Calculated properties

Crystal  Symmetry  Functional  Result
BaAg2SnS4  I222  SevenNet-l3i5 (machine-learned potential)  conventional cell volume 418.6 Å³; number of formula units Z 2
Na2LaBiTe4  P2/m  PET-MAD-S 1.6 (machine-learned potential)  conventional cell volume 269.7 Å³; number of atoms in the cell 8; volume per atom 33.71 Å³
WTiS3Se  No. 160  r2SCAN+rVV10  conventional cell volume (hexagonal axes) 346.1 Å³; number of atoms in the cell 18
W3AlGaO12  No. 198  r2SCAN  conventional cell volume 1140 Å³; number of formula units Z 4
MnPd2  Pnma  r2SCAN  conventional cell volume (12 atoms) 178.2 Å³
NbZrSc2Ge2  No. 115  HSE06  conventional cell volume (Z = 1) 119.5 Å³
ordered Hf0.5Zr0.5O2  No. 11  LDA  conventional cell volume (12 atoms) 128.1 Å³; volume per atom 10.67 Å³
Al3Ir5  No. 65  PET-OMat-S (machine-learned potential)  conventional cell volume (Z = 2) 226.7 Å³